Computed values

When BaAg2SnF8 (P2/m) is calculated with r2SCAN meta-GGA, the ε_∞ is 2.50, the ionic permittivity is 5.93, the optical refractive index is 1.58, the optical anisotropy Δn is 0.021, the normal-incidence reflectance below the band gap is 0.051 and the α_e is 15.3 Å³ per formula unit. When Ba2SrTeO6 (R-3) is calculated with HSE06 hybrid DFT, the ε_∞ is 3.50, the optical refractive index is 1.87, the optical anisotropy Δn is 0.010, the normal-incidence reflectance below the band gap is 0.092 and the α_e is 17.3 Å³ per formula unit. When tetragonal NbTaCrO6 (P42nm) is calculated with HSE06 hybrid DFT, the ε_∞ is 6.15, the optical refractive index is 2.48, the optical anisotropy Δn is 0.319, the normal-incidence reflectance below the band gap is 0.181 and the α_e is 15.2 Å³ per formula unit. We ran r2SCAN and r2SCAN+rVV10 on cubic MgY2Se4 (Fd-3m) and found that its ε_∞ is 5.60, its ionic permittivity is 6.53, its optical refractive index is 2.37, its optical anisotropy Δn is 0.000, its normal-incidence reflectance below the band gap is 0.165 and its α_e is 28.1 Å³ per formula unit.